{"compound": "monoclinic TiSi₂O₆", "space_group": "C2/c", "method": "hybrid DFT (HSE06)", "average volume per atom [Å³ per atom]": 11.7}
{"compound": "Y6IrSi2", "space_group": "P-62m", "method": "DFT (r2SCAN)", "Si-site V_zz [×10²¹ V/m²]": 0.81, "quadrupole asymmetry parameter for silicon": 0.00}